DFT results

Q: What does MACE-MPA-0 (machine-learned potential) give for URhSb [F-43m]?
A: The VRH shear modulus G is 47.23 GPa, the VRH-averaged elastic modulus E is 126.4 GPa, the elastic modulus C<sub>11</sub> is 197.2 GPa, the elastic modulus C<sub>12</sub> is 96.75 GPa, the elastic modulus C<sub>44</sub> is 45.34 GPa and the Poisson's ratio ν<sub>H</sub> in the Hill approximation is 0.338.